Calculated properties

| Compound | Symmetry | Functional | Remark | Result |
|---|---|---|---|---|
| CaCdSn | P-62m, #189 | PBE | - | unit cell volume (Z = 3) 244.2 Å³ |
| LiLaCu2O5 | P-1, #2 | r²SCAN+rVV10 | - | unit cell volume 114.6 Å³; number of formula units Z 1; volume per atom 12.73 Å³ |
| CaYCu2Sn2 | P-3m1, #164 | PET-MAD-S 1.6 (machine-learned potential) | - | volume of the conventional unit cell (6 atoms) 135.4 Å³; volume per atom 22.56 Å³ |
| Ca3SnF2 | Cmcm, #63 | PET-MAD-S 1.6 (machine-learned potential) | - | volume of the unit cell (24 atoms) 555.8 Å³ |
| YCl | R-3m, #166 | rev-vdW-DF2 | - | cell volume (hexagonal axes, 12 atoms) 328.6 Å³ |
| BiTaO4 | C2/c, #15 | HSE06 | - | unit cell volume (Z = 4) 316.3 Å³; volume per atom 13.18 Å³ |
| Ca2AlIn3O8 | Pm, #6 | MACE-MPA-0 (machine-learned potential) | - | cell volume V (14 atoms) 189.2 Å³ |
| B1 ZrN | - | r²SCAN+rVV10 | - | volume of the unit cell (8 atoms) 96.06 Å³ |
| Ba3MgSi8 | Cmmm, #65 | PBEsol | - | volume of the conventional unit cell 561.6 Å³; number of formula units Z 2; volume per atom 23.40 Å³ |
| KSrIrH6 | F-43m, #216 | PBEsol | - | volume of the unit cell (36 atoms) 452.4 Å³; volume per atom 12.57 Å³ |
| Zr10Ga6N | P-31m | MACE-MPA-0 (machine-learned potential) | - | volume of the unit cell 319.1 Å³; number of formula units Z 1 |
| AuInCl4 | R-3m, #166 | PBE+D3(BJ) | - | volume of the unit cell (hexagonal axes) 448.0 Å³; number of formula units Z 3 |
| Zr3CN2 | C2/m | r²SCAN | - | unit-cell volume 297.9 Å³; number of formula units Z 4 |
| Ti3NbCu3 | R3m, #160 | PBEsol | - | conventional cell volume (hexagonal axes) 308.9 Å³; number of atoms in the cell 21 |
| zinc-blende CdS | F-43m | PBEsol | - | cell volume 198.6 Å³; number of formula units Z 4; volume per atom 24.82 Å³ |
| Zn3InPAs2 | P-6m2, #187 | RPBE | - | cell volume 159.3 Å³; number of formula units Z 1 |
| Sc4(SO3)(SO4)5 | P1, #1 | r²SCAN | - | unit cell volume (33 atoms) 484.1 Å³ |
| HfTaGe | I4/mmm, #139 | r²SCAN+D3(BJ)-ATM | - | unit-cell volume 216.8 Å³; number of formula units Z 4 |
| K2BiO2Cl | P2/c, #13 | HSE06+D3 | - | unit cell volume 274.2 Å³; number of formula units Z 2; volume per atom 22.85 Å³ |
| Ta3Te5Se | Cm | PET-OMat-S (machine-learned potential) | - | volume of the unit cell 460.7 Å³; number of formula units Z 2 |
| K2PbS2O8 | R-3m, #166 | PBEsol | - | unit cell volume (hexagonal axes, 39 atoms) 543.1 Å³ |
| Ga2AlAs3 | I-4m2, #119 | vdW-DF-cx | - | cell volume V 283.5 Å³; number of formula units Z 2 |
| LaCoC2 | Cc | PBEsol | - | unit cell volume (Z = 4) 209.9 Å³ |
| Al6GaP3As4 | R3m, #160 | r²SCAN+SOC | - | unit cell volume (hexagonal axes, Z = 3) 916.8 Å³ |
| cubic CsSnCl3 | - | r²SCAN+rVV10 | - | cell volume V 168.3 Å³; number of atoms in the cell 5; volume per atom 33.66 Å³ |
| anatase TiO2 | - | PBE | - | unit cell volume 140.4 Å³; number of formula units Z 4 |
| Al5P3As2 | Imm2 | GFN1-xTB (tight binding) | - | conventional cell volume (20 atoms) 428.6 Å³ |
| HfSe2 | R-3m, #166 | r²SCAN+rVV10 | - | unit cell volume (hexagonal axes) 232.7 Å³; number of formula units Z 3 |
| Ti2WGa | Fm-3m, #225 | r²SCAN | - | cell volume V (16 atoms) 250.1 Å³ |
| Ni2SO | P4/mmm, #123 | PBEsol | doubtful | volume of the unit cell 43.05 Å³; number of atoms in the cell 4 |
| AlCu | R-3m | EAM (force field) | doubtful: it relaxed to a cell whose proportions differ from the given one's by over 8% | unit cell volume (hexagonal axes) 86.50 Å³; number of formula units Z 3; volume per atom 14.42 Å³ |
| C54-TiSi2 | - | r²SCAN | - | cell volume 335.7 Å³; number of formula units Z 8 |